Formula, Symmetry, Functional, Remark, Result
Sn13AcLaBa13O42, "P1, triclinic", B3LYP, -, ρ 6.94 g/cm^3; formation energy with respect to competing phases 29 meV per atom
copper tungsten molybdenum oxide CuWMoO7, "C2, monoclinic", r2SCAN, -, ρ 5.72 g/cm^3; formation energy with respect to competing phases 53 meV per atom; crystal binding energy relative to isolated atoms 5.60 eV atom⁻¹
intermetallic La2Pt4Ga3Sn, "P-4m2, tetragonal", r2SCAN, -, ρ 11.3 g/cm^3
MgCu2SiTe4, "Pc, monoclinic", r2SCAN+rVV10, -, ρ 5.22 g/cm^3; formation energy with respect to competing phases 37 meV per atom; crystal binding energy relative to isolated atoms 3.42 eV atom⁻¹
C7H6IN3O4S2, "P1, triclinic", r2SCAN+D3(BJ), -, ρ 2.384 g/cm^3; average nearest-neighbor distance 1.267 Å; lattice parameter a 4.841 Å; lattice constant b 6.599 Å; cell parameter along the c axis 9.001 Å; mean first-shell distance at the I site 2.091 Å
silver titanium sulfide Ag3Ti3S8, "R-3m, rhombohedral", r2SCAN, elastically unstable, ρ 4.27 g/cm^3
Cr2CeSi2C, "P4/mmm, tetragonal", r2SCAN, -, ρ 6.06 g/cm^3
silver gold vanadium sulfide Ag2AuVS4, "I-42m, tetragonal", r2SCAN, -, ρ 5.61 g/cm^3
thulium rhodium germanide TmRh2Ge2, "I4/mmm, tetragonal", r2SCAN, -, ρ 10.12 g/cm^3; formation energy with respect to competing phases 10 meV per atom; N(EF) 0.46 per eV per atom
Rb7Li5Cd3Mn2Fe2Se14, C2, r2SCAN+rVV10, -, ρ 4.39 g/cm^3; formation energy with respect to competing phases 12 meV per atom; crystal binding energy relative to isolated atoms 3.36 eV atom⁻¹
amorphous Ge26Se43Te31, -, r2SCAN+rVV10, a learned potential made the glass, mass density 4.660 g/cm^3; Young modulus 16.728 GPa; average number of nearest neighbors per atom 2.537; average bond length d_avg 2.490 Å; energy of formation -0.093 eV atom⁻¹
calcium aluminum nitride Ca3Al3N5, "P-1, triclinic", r2SCAN, -, ρ 3.10 g/cm^3; formation energy with respect to competing phases -6 meV per atom; crystal binding energy relative to isolated atoms 5.12 eV atom⁻¹